Computed values

According to v2-sregTM, trigonal Hf2TiSe3Te3 (space group P3m1) ([11-20] axis strained uniaxially by +4.5%) has a density of states within about 0.2 eV of the Fermi level of 0.227 states/eV per atom. At the HSEsol level, Fe2Pd3Au (space group P4/mmm) shows a density of states within about 0.2 eV of the Fermi level of 0.374 states/eV per atom, a spin polarisation near the Fermi level of -44.43 % and a largest spin moment on one atom of 3.542 μB. According to PBEsol, a (11-20) slab of rhombohedral WSiC2 (space group R3m) (film 7.7 angstroms in thickness) has a density of states within about 0.2 eV of the Fermi level of 0.406 states/eV per atom. According to WC, tetragonal CuTa2Sb3 (space group P-4m2) has a density of states within about 0.2 eV of the Fermi level of 0.546 states/eV per atom. According to r²SCAN, trigonal thallium(I) selenide (space group P-3m1) has a density of states within about 0.2 eV of the Fermi level of 0.042 states/eV per atom. At the r²SCAN level, In3AlP2Sb2 (space group P3m1) (on the lattice of Ga3AlP2Sb2) shows a density of states within about 0.2 eV of the Fermi level of 0.088 states/eV per atom. According to PBEsol, tetragonal ZrRu2Sb (space group P4/mmm) has a density of states within about 0.2 eV of the Fermi level of 0.388 states/eV per atom, a mean Fermi velocity of 4.291 10⁵ m/s, a shear modulus (Hill average) of 78.17 GPa, a Young's modulus (Hill average) of 208.2 GPa, an elastic constant C11 of 288.6 GPa and an elastic constant C12 of 163.5 GPa. According to r²SCAN+D3(BJ), tetragonal Ca2Ir4InGe3 (space group P-4m2) has a density of states within about 0.2 eV of the Fermi level of 0.410 states/eV per atom. According to HSE06, hexagonal MgHf4InC2 (space group P-6m2) has a density of states within about 0.2 eV of the Fermi level of 0.333 states/eV per atom. At the vdW-DF-cx level, orthorhombic Mo3Ag (space group Cmmm) shows a density of states within about 0.2 eV of the Fermi level of 0.652 states/eV per atom and a mean Fermi velocity of 5.952 10⁵ m/s. According to r²SCAN, monoclinic PdFe2Te4 (space group C2/m) has a density of states within about 0.2 eV of the Fermi level of 0.616 states/eV per atom, a spin polarisation near the Fermi level of 2.93 % and a largest spin moment on one atom of 2.798 μB. At the PBEsol level, hexagonal zirconium disilicide (space group P6_222) shows a density of states within about 0.2 eV of the Fermi level of 0.420 states/eV per atom.